Calculated properties

Within r²SCAN, CuHg2F8 in C2/m, No. 12 is found to have a hull distance of 26 meV per atom, a crystal binding energy relative to isolated atoms of 2.56 eV atom⁻¹, a Fermi-level density of states of 0.19 per eV per atom, a γ_bare of 4.8 mJ/(mol K²), a mass density of 7.19 g/cc and a formation energy E_f calculated with spin–orbit coupling (SOC) of -1.478 eV atom⁻¹.
La2Pt3Cu in Fmmm, No. 69 was studied in r²SCAN, where its hull distance equals 60 meV per atom, its crystal binding energy relative to isolated atoms equals 5.77 eV atom⁻¹, its Fermi-level density of states equals 0.61 per eV per atom, its γ_bare equals 8.70 mJ/(mol K²), its mass density equals 11.55 g/cc and its formation energy E_f calculated with spin–orbit coupling (SOC) equals -0.935 eV atom⁻¹.
BaPdZnGe2 in I-4m2, No. 119 was studied in r²SCAN, where its hull distance equals 58 meV per atom, its crystal binding energy relative to isolated atoms equals 3.63 eV atom⁻¹, its Fermi-level density of states equals 0.36 per eV per atom, its γ_bare equals 4.20 mJ/(mol K²) and its mass density equals 7.07 g/cc.
Within r²SCAN, MgTi4S8 in R-3m, No. 166 is found to have a hull distance of 12 meV per atom, a crystal binding energy relative to isolated atoms of 4.96 eV atom⁻¹, a Fermi-level density of states of 0.41 per eV per atom, a γ_bare of 12.6 mJ/(mol K²) and a mass density of 3.13 g/cc.
CrMnRu in Imma, No. 74 was studied in r²SCAN, where its hull distance equals 307 meV per atom, its crystal binding energy relative to isolated atoms equals 4.13 eV atom⁻¹, its Fermi-level density of states equals 0.91 per eV per atom, its γ_bare equals 6.42 mJ/(mol K²) and its mass density equals 9.43 g/cc.
TiCoNi2 in P4/mmm, No. 123 (biaxial ε∥ = +2%, (001) plane) was studied in PBEsol+DMFT, where its Sommerfeld coefficient equals 19.692 mJ/(mol K²).
MnRu3Al4 in I4/mmm, No. 139 was studied in r²SCAN, where its hull distance equals 0.0 meV per atom, its crystal binding energy relative to isolated atoms equals 5.26 eV atom⁻¹, its Fermi-level density of states equals 0.28 per eV per atom, its γ_bare equals 5.28 mJ/(mol K²) and its mass density equals 7.19 g/cc.
V4W in R-3m, No. 166 (at 3 GPa) was studied in PBEsol+DMFT, where its Sommerfeld coefficient equals 21.435 mJ/(mol K²).